Calculated properties

optB86b-vdW run on full-Heusler FeCo2Ga finished: volume of the unit cell (16 atoms) = 182.2 Å³, volume per atom = 11.38 Å³
BEEF-vdW run on chalcopyrite ZnSiP2 finished: volume of the unit cell = 310.7 Å³, number of formula units Z = 4
DFT (PBE) run on Nb2AlC MAX phase finished: volume of the unit cell = 117.1 Å³, number of atoms in the cell = 8
r²SCAN+rVV10 run on SrC4O4 (P4/m) finished: volume of the unit cell = 116.2 Å³, number of formula units Z = 1
DFT (PBEsol) run on MoCu5 (P-62m, #189) finished: volume of the unit cell = 72.54 Å³, number of formula units Z = 1, volume per atom = 12.09 Å³
HSE12+SOC run on LuTaS4 (C2/c, #15) finished: volume of the unit cell = 503.6 Å³, number of formula units Z = 4
WC run on β-MgAgSb (P4/nmm) finished: volume of the unit cell = 132.7 Å³, number of formula units Z = 2
HSE06 hybrid DFT run on V2Ta3 (R-3m, #166) finished: volume of the unit cell (hexagonal axes, 15 atoms) = 243.1 Å³
r2SCAN meta-GGA run on BaSi2 (C2/m, #12) finished: volume of the unit cell (Z = 4) = 312.2 Å³
r²SCAN+rVV10 run on BaMgI4 (Pnma) finished: volume of the unit cell (24 atoms) = 1062 Å³
r2SCAN meta-GGA run on Ba6Pd2Ag (P-31m, #162) finished: volume of the unit cell = 424.3 Å³, number of atoms in the cell = 9
MEAM (force field) run on NiCu (Pm-3m, #221) finished: volume of the unit cell = 22.67 Å³, number of atoms in the cell = 2
PET-OMat-S+D3(BJ) (machine-learned potential) run on Pb5ZnSTe5 (P3m1, #156) finished: volume of the unit cell = 472.8 Å³, number of atoms in the cell = 12, volume per atom = 39.40 Å³
MACE-MPA-0 (machine-learned potential) run on ordered Ba0.5Ca0.5NbO3 (Amm2, #38) finished: volume of the unit cell (20 atoms) = 275.5 Å³
r2SCAN meta-GGA run on Ba4SeTe3 (Cmmm, #65) finished: volume of the unit cell = 674.9 Å³, number of formula units Z = 2, volume per atom = 42.18 Å³
WC run on MgInBr2Cl (P4/mmm, #123) finished: volume of the unit cell = 134.4 Å³, number of formula units Z = 1
WC run on AuGa2 (Fm-3m) finished: volume of the unit cell (Z = 4) = 231.8 Å³
DFT-LDA run on SnGeO2 (P4/nmm, #129) finished: volume of the unit cell = 121.5 Å³, number of formula units Z = 2, volume per atom = 15.19 Å³
MACE-MPA-0 (machine-learned potential) run on Zr3Pd4Sb2As2 (I-42m, #121) finished: volume of the unit cell (Z = 2) = 476.1 Å³
r2SCAN meta-GGA run on orthorhombic CaTiO3 finished: volume of the unit cell (20 atoms) = 222.8 Å³
r²SCAN+rVV10 run on CuTi2SbO6 (P31m, #157) finished: volume of the unit cell = 139.8 Å³, number of atoms in the cell = 10
PBE0 run on SrSiO3 (P-1) finished: volume of the unit cell (Z = 6) = 427.8 Å³
DFT (PBE) run on Rh2Ir3Si3 (Pbam, #55) finished: volume of the unit cell (16 atoms) = 219.2 Å³, volume per atom = 13.70 Å³
optPBE-vdW run on scheelite YNbO4 finished: volume of the unit cell = 304.8 Å³, number of atoms in the cell = 24, volume per atom = 12.70 Å³